With r2SCAN with HSE06 band edges, we obtain for a substitutional F impurity at the O site in bismuth platinate pyrochlore (8a site (0.12, 0.12, 0.12), in equilibrium with the host's decomposition products) (remark: further charges may be stable) an E<sub>f</sub>(q = +1, E<sub>F</sub> = E<sub>VBM</sub>) of 0.03 eV.